Calculated properties

DFT (r2SCAN) predicts that CsCdPdF5 (cesium cadmium palladium fluoride) (Imma) has an electrons per atom (filled shells, Cs 5p) of 6.0, a band centre from the valence band top (filled shells, Cs 5p) of -7.18 eV, an electrons per atom (filled shells, Cd 4d) of 9.9, a band centre from the valence band top (filled shells, Cd 4d) of -7.34 eV, an electrons per atom (filled shells, Pd 4d) of 8.4 and a band centre from the valence band top (filled shells, Pd 4d) of -2.06 eV. r2SCAN+rVV10 predicts that Sb2Se3 (P2_1/c) has a mean on site force constant (Sb) of 120 N/m and a mean on site force constant (Se) of 93 N/m. DFT (r2SCAN) predicts that TaRh5Al4 intermetallic (P4/mmm) has a field gradient Vzz (Ta) of -1.76 ×10²¹ V/m², a field gradient's asymmetry (Ta) of 0.00, a quadrupole coupling size (Ta) of 135 MHz and a highest NQR line (Ta) of 28.9 MHz. r2SCAN+rVV10 gives MgGaAlTe3Se (P1) a vibrational free energy (50 K) of 29 meV/atom, a vibrational free energy (100 K) of 23 meV/atom, a vibrational free energy (200 K) of 0.0 meV/atom, a vibrational free energy (298 K) of -33 meV/atom, a vibrational free energy (600 K) of -180 meV/atom and a vibrational free energy (1000 K) of -433 meV/atom. DFT (r2SCAN) predicts that the (110) surface of VO2 (vanadium oxide) (P4_2nm) has a work function of 5.77 eV. As measured, VO2 (P21/c) has a work function of 4.81 eV. r2SCAN+rVV10 gives In substituting for Ge (site 2 of 3) in Ge3Sb2Se3Te3 (Cm) (site fraction 1/9) a density of states within about 0.4 eV of the Fermi level of 0.301 states/eV per atom. r2SCAN+rVV10 gives the (001) surface of KCeSiS4 (P2_1/m) (K termination above S) an outer atoms move out from slab middle (K) of -0.21 Å. DFT (r2SCAN) gives GdWB4 (gadolinium tungsten boride) (Pbam) a computed least direct gap of 0.28 eV and a computed band gap with spin-orbit coupling of 0.09 eV. DFT (r2SCAN) gives Sc2C (scandium carbide) (P-3m1) (calculated at 600 K) (remark: metallic, and in good metals electrons carry most of the heat; the lattice part leaves out scattering by electrons, so may be too high) a lattice thermal conductivity (a) of 16 W/(m K), a lattice thermal conductivity (b) of 16 W/(m K) and a lattice thermal conductivity (c) of 5.6 W/(m K). r2SCAN+rVV10 predicts that AgSe2O5 (C2/c) has a highest phonon frequency of 839 cm-1, a highest longitudinal phonon frequency at gamma of 839 cm-1, a mean phonon frequency of 339 cm-1, a Debye temperature of the mean phonon frequency of 651 K, a widest phonon gap of 176 cm-1 and a zero point energy of 63.1 meV/atom. DFT (r2SCAN) predicts that EuHg5 intermetallic (Cmmm) has a net magnetic moment of 0.00 μB/atom. DFT (r2SCAN) predicts that glassy Zr72Ni22Mo6 (at.%) (remark: a learned potential made the glass) has a density of 7.06 g/cm³.